First-principles data

Crystal; Space group; Functional; Result
tetragonal CoGa3; P42/mnm; PET-OMat-S (machine-learned potential); "unit cell volume 255.5 Å³; number of atoms in the cell 16"
MgY3S; Pm-3m; r²SCAN; "unit-cell volume 143.5 Å³; number of formula units Z 1"
Pt2TeSe2; R-3m; vdW-DF3-opt2; unit-cell volume (hexagonal axes, 30 atoms) 644.7 Å³
KAg2SbS4; I-42m; r²SCAN; "unit cell volume 406.2 Å³; number of formula units Z 2"
monoclinic Nb2TiMo; C2/m; r²SCAN+SOC; "cell volume V 135.8 Å³; number of atoms in the cell 8"
TiMoC2; R-3m; GGA-PBEsol; unit-cell volume (hexagonal axes, Z = 3) 119.7 Å³
trigonal TiGe3C4; P3m1; GFN1-xTB (tight binding); cell volume V (Z = 1) 97.56 Å³
tetragonal CaScSb2; I4/mmm; r²SCAN; unit-cell volume (Z = 4) 456.7 Å³
rhombohedral NaZr4S8; R-3m; r²SCAN+rVV10; "volume of the conventional unit cell (hexagonal axes) 913.8 Å³; number of formula units Z 3"
Al3B5N8; Amm2; rev-vdW-DF2; "unit-cell volume (Z = 2) 349.2 Å³; volume per atom 10.91 Å³"
Ta6AlSiC4; P-6m2; PET-OMat-S (machine-learned potential); "volume of the conventional unit cell 158.2 Å³; number of formula units Z 1"
rhombohedral InAlPAs; R3m; MACE-MPA-0 (machine-learned potential); "volume of the unit cell (hexagonal axes, 12 atoms) 298.3 Å³; volume per atom 24.85 Å³"
Sn6Se5Te; P-3m1; r²SCAN; "cell volume V 335.2 Å³; number of formula units Z 1"
orthorhombic ReAu5; Amm2; GGA-PBEsol; "volume of the conventional unit cell (Z = 2) 198.4 Å³; volume per atom 16.54 Å³"
tetragonal Ta2Nb2Mn; I4/mmm; GGA-PBEsol; "unit cell volume 160.4 Å³; number of atoms in the cell 10"
orthorhombic CuPSe; Pmn21; r²SCAN; "unit cell volume 106.1 Å³; number of formula units Z 2; volume per atom 17.69 Å³"
orthorhombic La3Ni3SbAs2; Cmcm; GGA-PBE; "unit cell volume (Z = 4) 786.2 Å³; volume per atom 21.84 Å³"
rock salt LuN; -; SCAN; "volume of the unit cell 105.8 Å³; number of atoms in the cell 8"
tetragonal Th2Au2Hg; P4/mbm; r²SCAN; "unit cell volume 254.5 Å³; number of atoms in the cell 10"
monoclinic MoRh5; Cm; LDA; "unit cell volume 162.2 Å³; number of formula units Z 2"
tetragonal TiAl2Si; I4/mmm; r²SCAN; "unit cell volume 118.6 Å³; number of atoms in the cell 8"
AgCu2Al; P4/mmm; r²SCAN+rVV10; "volume of the conventional unit cell 54.14 Å³; number of atoms in the cell 4"
Ge2BiSbTe4Se; Cm; PET-MAD-S 1.6 (machine-learned potential); "conventional cell volume 572.7 Å³; number of atoms in the cell 18; volume per atom 31.82 Å³"
trigonal WMoCSi; P3m1; GGA-PBEsol; "unit-cell volume (4 atoms) 49.39 Å³; volume per atom 12.35 Å³"